DFT-r2SCAN run on intermetallic Mg3Ag2In [#123] finished: R(450 nm) = 79 %, R(550 nm) = 86 %, R(633 nm) = 85 %, R(650 nm) = 84 %
DFT-r2SCAN run on intermetallic ZrAu6In [#12] finished: R(450 nm) = 59 %, R(550 nm) = 61 %, R(633 nm) = 65 %, R(650 nm) = 66 %
DFT-r2SCAN run on intermetallic Ba2AlSn2 [#72] finished: R(450 nm) = 40 %, R(550 nm) = 40 %, R(633 nm) = 40 %, R(650 nm) = 40 %
DFT-r2SCAN run on NiCu2Zn [P4/mmm] finished: R(450 nm) = 64 %, R(550 nm) = 68 %, R(633 nm) = 63 %, R(650 nm) = 62 %
DFT-r2SCAN run on SnTa4C2As [#187] finished: R(450 nm) = 49 %, R(550 nm) = 51 %, R(633 nm) = 53 %, R(650 nm) = 55 %
DFT-r2SCAN run on intermetallic Sr2Ni2Ga3 [#12] finished: R(450 nm) = 48 %, R(550 nm) = 49 %, R(633 nm) = 49 %, R(650 nm) = 48 %
DFT-r2SCAN run on niobium arsenide Nb5As4 [#87] finished: R(450 nm) = 46 %, R(550 nm) = 47 %, R(633 nm) = 51 %, R(650 nm) = 52 %
DFT-r2SCAN run on scandium iridium phosphide ScIr5P [#123] finished: R(450 nm) = 51 %, R(550 nm) = 51 %, R(633 nm) = 52 %, R(650 nm) = 53 %
DFT-r2SCAN run on intermetallic Ba2Au3In6 [#189] finished: R(450 nm) = 56 %, R(550 nm) = 55 %, R(633 nm) = 57 %, R(650 nm) = 59 %
DFT-r2SCAN run on palladium bismuth arsenide Pd8Bi2As [#123] finished: R(450 nm) = 58 %, R(550 nm) = 61 %, R(633 nm) = 62 %, R(650 nm) = 63 %
r2SCAN+rVV10 run on Hf4BTe5 [#12] finished: R(450 nm) = 33 %, R(550 nm) = 33 %, R(633 nm) = 39 %, R(650 nm) = 40 %
DFT-r2SCAN run on intermetallic CaMgAu4Sn2 [#166] finished: R(450 nm) = 61 %, R(550 nm) = 68 %, R(633 nm) = 70 %, R(650 nm) = 71 %
r2SCAN+rVV10 run on SrAuBi [P63/mmc] finished: R(450 nm) = 56 %, R(550 nm) = 55 %, R(633 nm) = 55 %, R(650 nm) = 55 %
DFT-r2SCAN run on Mg2Ni3Ga [R-3m] finished: R(450 nm) = 50 %, R(550 nm) = 56 %, R(633 nm) = 64 %, R(650 nm) = 66 %
DFT-r2SCAN run on intermetallic CrNiRuGa [#216] finished: R(450 nm) = 52 %, R(550 nm) = 58 %, R(633 nm) = 53 %, R(650 nm) = 53 %
DFT-r2SCAN run on intermetallic ScAu2Sn [#63] finished: R(450 nm) = 58 %, R(550 nm) = 59 %, R(633 nm) = 62 %, R(650 nm) = 62 %
DFT-r2SCAN run on intermetallic Ti4TaCo5 [#123] finished: R(450 nm) = 53 %, R(550 nm) = 48 %, R(633 nm) = 47 %, R(650 nm) = 47 %
DFT-r2SCAN run on intermetallic ScZr2Rh [#99] finished: R(450 nm) = 52 %, R(550 nm) = 56 %, R(633 nm) = 58 %, R(650 nm) = 59 %
DFT-r2SCAN run on intermetallic CaYCuGa [#216] finished: R(450 nm) = 49 %, R(550 nm) = 45 %, R(633 nm) = 43 %, R(650 nm) = 42 %
DFT-r2SCAN run on yttrium gold silicide Y3Au4Si4 [#71] finished: R(450 nm) = 50 %, R(550 nm) = 51 %, R(633 nm) = 49 %, R(650 nm) = 49 %
DFT-r2SCAN run on intermetallic Ag15AuIn4 [#123] finished: R(450 nm) = 72 %, R(550 nm) = 85 %, R(633 nm) = 87 %, R(650 nm) = 88 %
DFT-r2SCAN run on intermetallic TmIn3 [#221] finished: R(450 nm) = 71 %, R(550 nm) = 75 %, R(633 nm) = 71 %, R(650 nm) = 70 %
DFT-r2SCAN run on intermetallic YCoZn4 [#216] finished: R(450 nm) = 59 %, R(550 nm) = 59 %, R(633 nm) = 58 %, R(650 nm) = 59 %
DFT-r2SCAN run on Zr3C2 [C2/m] finished: R(450 nm) = 37 %, R(550 nm) = 44 %, R(633 nm) = 44 %, R(650 nm) = 45 %
DFT-r2SCAN run on titanium vanadium gallium nitride TiVGaN [#164] finished: R(450 nm) = 50 %, R(550 nm) = 52 %, R(633 nm) = 55 %, R(650 nm) = 54 %
DFT-r2SCAN run on intermetallic Sr2InSn2 [#12] finished: R(450 nm) = 57 %, R(550 nm) = 52 %, R(633 nm) = 49 %, R(650 nm) = 50 %
DFT-r2SCAN run on platinum boride Pt2B [#70] finished: R(450 nm) = 48 %, R(550 nm) = 57 %, R(633 nm) = 61 %, R(650 nm) = 62 %
DFT-r2SCAN run on intermetallic CuAu2Zn6 [#71] finished: R(450 nm) = 63 %, R(550 nm) = 81 %, R(633 nm) = 84 %, R(650 nm) = 84 %
DFT-r2SCAN run on NbNi4Cu [F-43m] finished: R(450 nm) = 58 %, R(550 nm) = 55 %, R(633 nm) = 63 %, R(650 nm) = 64 %
DFT-r2SCAN run on ZrCu3Al2 [P6/mmm] finished: R(450 nm) = 41 %, R(550 nm) = 45 %, R(633 nm) = 51 %, R(650 nm) = 52 %
DFT-r2SCAN run on intermetallic LaScIn [#129] finished: R(450 nm) = 51 %, R(550 nm) = 48 %, R(633 nm) = 55 %, R(650 nm) = 55 %
DFT-r2SCAN run on intermetallic Ba2Cu5Ga4 [#69] finished: R(450 nm) = 52 %, R(550 nm) = 56 %, R(633 nm) = 59 %, R(650 nm) = 60 %